Simulation summary

compound; space group; method; result
La3PTe2; Immm; r2SCAN+rVV10; "mean Bader basin volume V_Bader of La 24.0 Å³; mean Bader basin volume V_Bader of P 34.5 Å³; mean Bader basin volume V_Bader of Te 41.6 Å³"
Ba3Te2Se; P-3m1, #164; r2SCAN+rVV10; "mean Bader basin volume V_Bader of Ba 29.4 Å³; mean Bader basin volume V_Bader of Te 55.0 Å³; mean Bader basin volume V_Bader of Se 45.7 Å³"
Fr3IrH6; Fm-3m, #225; r2SCAN; "mean Bader basin volume V_Bader of Fr 39.9 Å³; mean Bader basin volume V_Bader of Ir 21.8 Å³; mean Bader basin volume V_Bader of H 9.8 Å³"
MnRuAs2; Pmn21, #31; r2SCAN; "mean Bader basin volume V_Bader of Mn 10.7 Å³; mean Bader basin volume V_Bader of Ru 16.0 Å³; mean Bader basin volume V_Bader of As 18.1 Å³"
brownmillerite-type Ca2MnGaO5; Pnma, #62; r2SCAN+U; "mean Bader basin volume V_Bader of Ca 11.6 Å³; mean Bader basin volume V_Bader of Mn 7.7 Å³; mean Bader basin volume V_Bader of Ga 9.2 Å³; mean Bader basin volume V_Bader of O 14.1 Å³"
CoPtSb6; C2/m, #12; r2SCAN+rVV10; "mean Bader basin volume V_Bader of Co 13.7 Å³; mean Bader basin volume V_Bader of Pt 23.3 Å³; mean Bader basin volume V_Bader of Sb 26.6 Å³"
ZrNiPtZn; I-4m2; r2SCAN; "mean Bader basin volume V_Bader of Zr 12.5 Å³; mean Bader basin volume V_Bader of Ni 13.9 Å³; mean Bader basin volume V_Bader of Pt 21.6 Å³; mean Bader basin volume V_Bader of Zn 12.7 Å³"
Ta4Nb5Rh; P4/mmm, #123; r2SCAN; "mean Bader basin volume V_Bader of Ta 18.4 Å³; mean Bader basin volume V_Bader of Nb 16.5 Å³; mean Bader basin volume V_Bader of Rh 19.6 Å³"
Ag6In; R-3; r2SCAN; "mean Bader basin volume V_Bader of Ag 17.9 Å³; mean Bader basin volume V_Bader of In 19.0 Å³"
monoclinic As2Se3; P21/c, #14; r2SCAN+rVV10; "mean Bader basin volume V_Bader of As 21.4 Å³; mean Bader basin volume V_Bader of Se 29.4 Å³"
Ca7GeN6; Pbcn, #60; r2SCAN; "mean Bader basin volume V_Bader of Ca 13.2 Å³; mean Bader basin volume V_Bader of Ge 9.4 Å³; mean Bader basin volume V_Bader of N 19.4 Å³"
Rb2ThBr4Cl2; C2/m, #12; r2SCAN+rVV10; "mean Bader basin volume V_Bader of Rb 30.2 Å³; mean Bader basin volume V_Bader of Th 20.4 Å³; mean Bader basin volume V_Bader of Br 41.1 Å³; mean Bader basin volume V_Bader of Cl 34.8 Å³"
Rb2KCl3; Immm, #71; r2SCAN+rVV10; "mean Bader basin volume V_Bader of Rb 28.5 Å³; mean Bader basin volume V_Bader of K 22.1 Å³; mean Bader basin volume V_Bader of Cl 39.8 Å³"
Nb3Co3C; Fd-3m, #227; r2SCAN; "mean Bader basin volume V_Bader of Nb 13.9 Å³; mean Bader basin volume V_Bader of Co 13.2 Å³; mean Bader basin volume V_Bader of C 10.8 Å³"
CaNiO3; P63/mmc, #194; r2SCAN+U; "mean Bader basin volume V_Bader of Ca 12.2 Å³; mean Bader basin volume V_Bader of Ni 6.4 Å³; mean Bader basin volume V_Bader of O 12.0 Å³"
TiPdIn; P63/mmc, #194; r2SCAN; "mean Bader basin volume V_Bader of Ti 12.2 Å³; mean Bader basin volume V_Bader of Pd 21.1 Å³; mean Bader basin volume V_Bader of In 18.9 Å³"